First-principles data

According to a learned potential, As–S glass (59 at.% As and 41 at.% S) has a density ρ of 3.453 g/cm³, a number density n of 36.261 atoms/nm³ and an average coordination number of 2.594.

According to DFT-r2SCAN, a neutral Y vacancy in YRuGa [No. 187] (36-atom host supercell) has a DOS near E_F (about ±0.4 eV) of 0.592 states/eV per atom.

At the r2SCAN+rVV10 level, NpS2I2 [No. 12] shows a volume of 34.5 Å³ per atom.

According to DFT-PBEsol, Ca2CdNSb [P4/mmm] (on the lattice of Ca2ZnNSb) has a lowest zone-center optical phonon frequency (negative if imaginary) of -72.34 cm-1.